Calculated properties

## intermetallic GdAl [Pbcm, no. 57], (010)-oriented surface, outermost layer Gd, subsurface Al
DFT (r2SCAN) results
moment within spheres of topmost atoms (Gd): 7.46 μB

## indium chromium oxide In₂Cr₃O₈ [C2/m, no. 12], (001)-oriented surface, outermost layer half a layer of O, subsurface half a layer of Cr, half a layer of O and In
DFT (r2SCAN) results
moment within spheres of topmost atoms (Cr): 1.96 μB

## Cr3Al [Pm-3n], (110) surface, ending in half a plane of Al over 2 Cr
DFT (r2SCAN) results
moment within spheres of topmost atoms (Cr): 3.45 μB

## cubic strontium chromite, (110)-oriented surface, outermost layer half a layer of O, subsurface SrCrO
DFT (r2SCAN) results
moment within spheres of topmost atoms (Cr): 1.27 μB